{"formula": "orthorhombic Ba3Ga2N4", "sg": "Pnna, No. 52", "case": "(111) face, outermost layer Ba, subsurface Ga and N, from the bulk band edges", "xc": "DFT-HSE06", "valence band maximum below the vacuum level [eV]": 2.48}
{"formula": "orthorhombic Ca3VN3", "sg": "Cmcm, No. 63", "case": "(001) face, outermost layer Ca3VN3, subsurface Ca3VN3, from the bulk band edges", "xc": "DFT-HSE06", "valence band maximum below the vacuum level [eV]": 3.75}